DFT results

Q: What does r2SCAN+U+rVV10 give for AgMn₅I₁₂ [C2/m]?
A: The absolute value of the spin moment μS at the Mn site (SOC included) is 4.61 μB and the total spin moment (SOC included) is 24.06 μB per formula unit.

Q: What does PBEsol give for Mg₄BiAsN₆ [Cm]?
A: The volume is 13.2 Å3/atom.